DFT results

formula & symmetry & theory & remark & result & experiment \\
\hline
C15H12Br2O3 & P-1, triclinic & r²SCAN+rVV10 & - & energy above the hull (EAH) 256 meV atom⁻¹; cohesive energy per atom 5.00 eV/atom; theoretical density 1.94 g cm⁻³ & - \\
NiPaIrO6 & P4_2nm, tetragonal & r²SCAN+U & - & energy above the hull (EAH) 97 meV atom⁻¹; theoretical density 8.77 g cm⁻³; ΔEf with SOC -2.131 eV/atom & - \\
K2U2PuSe6 & C2/m & r²SCAN+rVV10 & - & energy above the hull (EAH) 16 meV atom⁻¹; cohesive energy per atom 4.75 eV/atom; theoretical density 5.93 g cm⁻³; ΔEf with SOC -1.668 eV/atom & - \\
soluble anhydrite (anhydrous calcium sulfate) & P6_422, hexagonal & DFT (r2SCAN) & - & energy above the hull (EAH) 13 meV atom⁻¹; cohesive energy per atom 5.11 eV/atom; theoretical density 2.55 g cm⁻³ & density = 2.48 g/cm³ (β-CaSO4 III (soluble anhydrite)); CaSO4 (Cmcm): cohesive energy = 2887.8 kJ/mol (298 K, enthalpy of atomisation at 298.15 K) \\
manganese(IV) oxide (MnO2) & P4_2/m, tetragonal & r²SCAN+U & - & energy above the hull (EAH) 27 meV atom⁻¹; theoretical density 3.46 g cm⁻³ & MnO2 (pyrolusite, P42/mnm): density = 5.06 g/cm³ (single crystal) \\
TlAg2LaCl6 & R3, rhombohedral & r²SCAN+rVV10 & - & energy above the hull (EAH) 83 meV atom⁻¹; cohesive energy per atom 3.67 eV/atom; theoretical density 4.59 g cm⁻³; ΔEf with SOC -1.567 eV/atom & - \\
C12H12Cl4N2O4 & C2/c, monoclinic & r²SCAN+rVV10 & - & energy above the hull (EAH) 303 meV atom⁻¹; cohesive energy per atom 4.63 eV/atom; theoretical density 1.81 g cm⁻³ & - \\
Ba2MnIrO6 & Fm-3m, cubic & r²SCAN+U & - & energy above the hull (EAH) 21 meV atom⁻¹; theoretical density 7.55 g cm⁻³; ΔEf with SOC -2.213 eV/atom & - \\
Gd5Mo2O12 & P1 & r²SCAN+U & - & energy above the hull (EAH) 0.0 meV atom⁻¹; theoretical density 7.43 g cm⁻³ & - \\
Na3Cd2PaS6 & C2/m & DFT (r2SCAN) & - & energy above the hull (EAH) 17 meV atom⁻¹; cohesive energy per atom 3.84 eV/atom; theoretical density 4.55 g cm⁻³; ΔEf with SOC -1.391 eV/atom & - \\
NaNi2S3 & P-3m1, trigonal & DFT (r2SCAN) & - & energy above the hull (EAH) 21 meV atom⁻¹; cohesive energy per atom 3.87 eV/atom; theoretical density 3.59 g cm⁻³ & - \\
CsCuPo & C2/m, monoclinic & r²SCAN+rVV10 & - & energy above the hull (EAH) 77 meV atom⁻¹; cohesive energy per atom 3.02 eV/atom; theoretical density 6.20 g cm⁻³; ΔEf with SOC -0.498 eV/atom & - \\
Li2UPuBr8 & P2/m, monoclinic & r²SCAN+U & - & energy above the hull (EAH) 52 meV atom⁻¹; theoretical density 4.91 g cm⁻³ & - \\
Cs2PtU3O12 & R-3m, rhombohedral & DFT (r2SCAN) & - & energy above the hull (EAH) 0.0 meV atom⁻¹; cohesive energy per atom 5.89 eV/atom; theoretical density 7.00 g cm⁻³; ΔEf with SOC -2.746 eV/atom & - \\
γ-gadolinium(III) hydride & - & DFT (r2SCAN) & - & energy above the hull (EAH) 0.0 meV atom⁻¹; cohesive energy per atom 3.43 eV/atom; theoretical density 6.66 g cm⁻³ & density = 6.57 g/cm³ \\
Li2YNpF8 & I-4, tetragonal & r²SCAN+U & - & energy above the hull (EAH) 31 meV atom⁻¹; theoretical density 5.36 g cm⁻³ & - \\
Rb6OSe2 & P-3m1, trigonal & r²SCAN+rVV10 & - & energy above the hull (EAH) 0.0 meV atom⁻¹; cohesive energy per atom 2.70 eV/atom; theoretical density 3.96 g cm⁻³ & - \\
C16H15N3O2 & Cc, monoclinic & r²SCAN+rVV10 & - & energy above the hull (EAH) 251 meV atom⁻¹; cohesive energy per atom 5.03 eV/atom; theoretical density 1.50 g cm⁻³ & - \\
Cs3SrPu2O9 & Cm, monoclinic & r²SCAN+U & - & energy above the hull (EAH) 75 meV atom⁻¹; theoretical density 6.91 g cm⁻³ & - \\
TlSnCl3 & R-3 & r²SCAN+rVV10 & - & energy above the hull (EAH) 34 meV atom⁻¹; cohesive energy per atom 3.15 eV/atom; theoretical density 4.56 g cm⁻³; ΔEf with SOC -1.160 eV/atom & - \\
LuWO4Cl & P-1 & DFT (r2SCAN) & - & energy above the hull (EAH) 0.0 meV atom⁻¹; cohesive energy per atom 6.37 eV/atom; theoretical density 6.46 g cm⁻³; ΔEf with SOC -2.789 eV/atom & - \\
PaICl & C2/m & r²SCAN+rVV10 & - & energy above the hull (EAH) 72 meV atom⁻¹; cohesive energy per atom 4.61 eV/atom; theoretical density 7.45 g cm⁻³; ΔEf with SOC -1.391 eV/atom & - \\
Pb2CeS4 & Pbam, orthorhombic & r²SCAN+rVV10 & - & energy above the hull (EAH) 50 meV atom⁻¹; cohesive energy per atom 4.49 eV/atom; theoretical density 6.10 g cm⁻³; ΔEf with SOC -1.151 eV/atom & - \\
Rb3Nd(BO3)2 & P-3m1, trigonal & DFT (r2SCAN) & 4f levels left out & energy above the hull (EAH) 0.0 meV atom⁻¹; theoretical density 4.25 g cm⁻³ & - \\
C8H21NO3Se & P-1, triclinic & r²SCAN+rVV10 & - & energy above the hull (EAH) 151 meV atom⁻¹; cohesive energy per atom 4.02 eV/atom; theoretical density 1.60 g cm⁻³ & - \\
Fr2CoSiO4 & Cmc21 & r²SCAN+U & - & energy above the hull (EAH) 0.0 meV atom⁻¹; theoretical density 6.34 g cm⁻³; ΔEf with SOC -2.209 eV/atom & - \\
Ba3CaSn2O6 & P-3m1, trigonal & DFT (r2SCAN) & - & energy above the hull (EAH) 0.0 meV atom⁻¹; cohesive energy per atom 5.18 eV/atom; theoretical density 5.70 g cm⁻³; ΔEf with SOC -2.536 eV/atom & - \\
C2H6O6Sr & P2_12_12_1, orthorhombic & r²SCAN+rVV10 & - & energy above the hull (EAH) 79 meV atom⁻¹; cohesive energy per atom 4.63 eV/atom; theoretical density 2.34 g cm⁻³ & - \\
Co3Ti(PO4)4 & Pm, monoclinic & r²SCAN+U & - & energy above the hull (EAH) 47 meV atom⁻¹; theoretical density 3.68 g cm⁻³ & - \\
K2CoCl4F2 & C2/m, monoclinic & r²SCAN+U & - & energy above the hull (EAH) 123 meV atom⁻¹; theoretical density 2.61 g cm⁻³ & - \\
Y2MoTe3O12 & Pnma & r²SCAN+rVV10 & - & energy above the hull (EAH) 0.0 meV atom⁻¹; cohesive energy per atom 5.38 eV/atom; theoretical density 5.64 g cm⁻³; ΔEf with SOC -2.239 eV/atom & - \\
Cs2CuHgBr6 & I4/mmm, tetragonal & r²SCAN+U+rVV10 & - & energy above the hull (EAH) 0.0 meV atom⁻¹; theoretical density 5.15 g cm⁻³; ΔEf with SOC -1.161 eV/atom & - \\